Calculated properties

PET-OMat-S (machine-learned potential) gives Sr₂RbAsBr₂ (P-6m2, #187) a unit cell volume of 219.0 Å³, a number of atoms in the cell of 6 and a volume per atom of 36.50 Å³. PBEsol gives AlSc₂Mg (Fm-3m, #225) a unit cell volume (16 atoms) of 323.9 Å³. LDA predicts that Zn₃BeO₄ (I-42m, #121) has a unit cell volume of 158.2 Å³ and a number of formula units Z of 2. r²SCAN gives As3P (R3) a unit cell volume (hexagonal axes) of 278.0 Å³ and a number of formula units Z of 3. r²SCAN predicts that rock-salt tin antimonide has a unit cell volume (Z = 4) of 230.8 Å³ and a volume per atom of 28.85 Å³. SOGGA gives Mo₃As (Pm-3n, #223) a unit cell volume of 117.5 Å³ and a number of formula units Z of 2. BEEF-vdW predicts that NbGa (Cmcm) has a unit cell volume of 134.6 Å³ and a number of formula units Z of 4. MACE-MPA-0 (machine-learned potential) gives chromium titanium aluminum carbide (TiCr₂AlC₂) (P6₃/mmc, #194) a unit cell volume of 128.5 Å³, a number of formula units Z of 2 and a volume per atom of 10.71 Å³.